| Compound | Symmetry | Case | Method | Remark | Result |
|---|---|---|---|---|---|
| beta-MoGe2 | - | - | PBEsol | - | density of states N(E) averaged over approximately EF ± 0.2 eV 0.234 states/eV per atom; mean magnitude of the group velocity on the Fermi surface 4.013 10⁵ m/s; VRH shear modulus G 142.3 GPa; isotropic Young's modulus in the Voigt–Reuss–Hill (VRH) scheme 337.8 GPa; C11 327.4 GPa; C12 120.1 GPa |
| NaAgAs | Imm2 | - | anisotropic Eliashberg theory in r²SCAN | - | superconducting transition temperature from anisotropic Eliashberg theory in r2SCAN, including any correction for spin-orbit coupling 0.0 K |
| CuInZrSe2S | Cmcm, No. 63 | - | r²SCAN shifted to the HSE06 gap | - | calculated absorption onset relative to the band gap 0.26 eV; direct optical absorption onset E_onset at 10 μm⁻¹ 1.39 eV; α_dir(589 nm) 13 per μm; photovoltaic efficiency limit of a 0.5 μm film from direct optical transitions 22.8 % |
| Rb3Nb3O6(BO3)2 | P31m, No. 157 | - | r²SCAN | - | Vzz(Rb) 4.40 ×10²¹ V/m²; Rb quadrupolar asymmetry parameter ηQ 0.53; Rb quadrupolar coupling constant CQ (absolute value) 14.2 MHz; highest nuclear quadrupole resonance frequency of rubidium 7.42 MHz; Vzz(Nb) -2.00 ×10²¹ V/m²; Nb quadrupolar asymmetry parameter ηQ 0.77 |
| calcium nickel germanide (Ca2Ni2Ge) | Fdd2, No. 43 | - | r²SCAN | - | absorption cross section per unit volume of a small sphere in water from 400 to 700 nm 24 μm²/μm³; absorption cross section per unit volume of a small sphere in water from 700 to 1350 nm 5.8 μm²/μm³ |
| ZrSi2 | Cmcm | -1% biaxial strain in the (001) plane | PET-OMat-S (machine-learned potential) | - | lowest zone-centre optic mode frequency (negative when imaginary) 157.3 cm-1 |
| RhIrO4 | Cmmm | - | r²SCAN | - | unscreened intraband plasma energy 2.82 eV; lowest bare plasma energy over all polarisations 2.67 eV; lowest-energy plasmon 10.49 eV; solar energy absorption of an opaque layer 64 %; visible transmittance T_vis at a film thickness of 10 nm 66 %; hyperbolic spectral bandwidth Δ(ħω) 0.00 eV |
| barium silicide (Ba2Si) | Pnma, No. 62 | interstitial hydrogen (H_i), Δμ at the growth limit of lowest defect ΔHf | r²SCAN with HSE06 band edges | - | defect formation energy of the +1 charge state for EF at the valence band edge 0.32 eV; defect formation energy of the 0 charge state for EF at the valence band edge 0.62 eV; defect formation energy of the -1 charge state for EF at the valence band edge 0.94 eV |
| ML WSe2 in contact with Pt3Sn (111) | - | - | r²SCAN+rVV10 with HSE06 band edges | this method failed a lab check: a barrier's change between two contacts, against spectra | barrier height ΦBn 0.973 eV; barrier height ΦBp 0.777 eV |
| copper calcium aluminum selenide (CuCaAlSe3) | Cm, No. 8 | - | r²SCAN | - | volume 25.5 A^3/atom |
| barium bismuth gold selenide (BaBiAuSe3) | P21/m, No. 11 | - | r²SCAN+rVV10 | - | elastic constant C11 47.8 GPa; elastic constant C12 32.2 GPa; elastic constant C13 29.9 GPa; elastic constant C22 89.2 GPa; elastic constant C23 27.1 GPa; elastic constant C33 79.5 GPa |
| Ti3Ir2Sn3 intermetallic | P-62m, No. 189 | titanium-site scandium (Sc_Ti), substituted fraction x = 1/9 | LDA | - | density of states N(E) averaged over approximately EF ± 0.4 eV 0.731 states/eV per atom |
| NbP2O7 | Pca21, No. 29 | - | r²SCAN | - | mean atoms-in-molecules (AIM) charge on Nb 2.70 e; mean atoms-in-molecules (AIM) charge on P 3.93 e; mean atoms-in-molecules (AIM) charge on O -1.51 e |
| Cs2LiGdAt6 | Fm-3m, No. 225 | - | r²SCAN+rVV10 | - | minimum Li–At interatomic distance 3.01 angstrom; minimum Gd–At interatomic distance 3.11 angstrom; minimum Cs–At interatomic distance 4.32 angstrom |
| Al2CO | Pna21, No. 33 | at T = 300 K | r²SCAN | - | a-axis lattice thermal conductivity of a single 100 nm grain 17 W/m·K; intragranular κ_lat along the b axis (grain size 100 nm) 21 W/m·K; c-axis lattice thermal conductivity of a single 100 nm grain 22 W/m·K |
| zirconium tantalum nitride (ZrTaN) | P4/nmm, No. 129 | - | r²SCAN, with independent particles | - | k_film(193 nm) 2.13; film refractive index at 193 nm 2.28; thickness giving an optical density (OD) of 3 at a wavelength of 193 nm 49 nm |